Calculated properties

compound; space group; theory; remark; result
neptunium nitride (NpN); #194; DFT-r2SCAN; doubtful; "conventional cell volume (Z = 2) 62.88 Å³; volume per atom 15.72 Å³"
fluorite-type strontium chloride; #225; DFT-r2SCAN; -; "volume of the conventional unit cell 342.1 Å³; number of atoms in the cell 12"
Fr4BaU3O12; #204; DFT-r2SCAN; -; "conventional cell volume 763.6 Å³; number of atoms in the cell 40"
TaCrC; #123; DFT-r2SCAN; -; "volume of the unit cell (Z = 3) 107.5 Å³; volume per atom 11.94 Å³"